Computed values

Compound, Space group, Functional, "Mean atomic volume at T = 300 K (r²SCAN, lattice vibrations included) [Å³/atom]"
cubic Sm4MgGa6Al6 intermetallic, Im-3m, "r²SCAN, at 300 K with vibrations", 20.24